- V4Ru5Zn (R-3m): r2SCAN (remark: the magnetic order is undecided) total magnetic moment per formula unit 1.13 μB
- K2TaNbO6 (Amm2): r2SCAN total magnetic moment per formula unit 0.00 μB
- BaOsSi (P4/nmm): PBE total magnetic moment per formula unit 0.00 μB
- copper iron tin sulfide (Fmm2): HSE03 total magnetic moment per formula unit 0.00 μB
- CsPb2ReO6 (P21/m): r2SCAN total magnetic moment per formula unit 0.00 μB
- Au2In3 (P63/mmc): r2SCAN total magnetic moment per formula unit 0.00 μB
- Ag3SiO4 (P-43n): r2SCAN (remark: the magnetic order is undecided) total magnetic moment per formula unit 0.92 μB
- AlAsS3 (C2/m): optB86b-vdW total magnetic moment per formula unit 0.00 μB
- Mg19Zn8N18 (R3m): r2SCAN total magnetic moment per formula unit 0.00 μB
- Ce2SbO2 (I4/mmm): r2SCAN total magnetic moment per formula unit 1.38 μB
- antiperovskite Fe3ZnN: PBE (remark: doubtful) total magnetic moment per formula unit 4.59 μB
- Re3Se4Cl (P-1): r2SCAN+rVV10 total magnetic moment per formula unit 0.00 μB
- AgWF8 (Pm): r2SCAN+U total magnetic moment per formula unit 0.00 μB
- TaCo (R-3m): r2SCAN+SOC total magnetic moment per formula unit 1.63 μB
- FeCoB2 (Pmc21): LDA (remark: other calculations of this phase find no net moment) total magnetic moment per formula unit 1.00 μB
- BaYCuTe3 (Cmcm): r2SCAN+rVV10 total magnetic moment per formula unit 0.00 μB
- L12 MnPt3 (Pm-3m): PBEsol total magnetic moment per formula unit 4.19 μB
- Cs2SrMnI2Br4 (I4/mmm): optB88-vdW+U+SOC (remark: another spin order may be lower) total magnetic moment per formula unit 5.0 μB
- orthorhombic neodymium orthochromite: HSE06 (remark: 4f moments left out) total magnetic moment per formula unit 0.00 μB
- C14 TiMn2: WC (remark: doubtful) total magnetic moment per formula unit 0.00 μB
- Mg4Ni2GeO8 (I4/mmm): HSE06 total magnetic moment per formula unit 0.00 μB
- MoGeBi (Ama2): r2SCAN+rVV10 total magnetic moment per formula unit 0.00 μB
- Cu3Zn2Ga (P-3m1): r2SCAN total magnetic moment per formula unit 0.00 μB
- LuHfTaO6 (Cm): r2SCANh total magnetic moment per formula unit 0.00 μB